Simulation summary

Within r2SCAN, Pd8Sb2S (C2/m) is found to have an interband ε2 at 3 eV of 11 and an interband ε2 at 5 eV of 6.3.

VMn₂NiP₂ (Pmc2₁) was studied in r2SCAN, where its unsigned quadrupole coupling constant (QCC) of Ni equals 6.62 MHz and its frequency of the uppermost Ni NQR line equals 3.46 MHz.